Calculated properties

When MnCrTeO₆ (#15) is calculated with r2SCAN+U, the elastic constant (C44) is 59.2 GPa, the elastic constant (C55) is 56.3 GPa, the elastic constant (C66) is 86.9 GPa, the elastic constant (C15) is -3.9 GPa, the elastic constant (C25) is 10.7 GPa and the elastic constant (C35) is 6.2 GPa.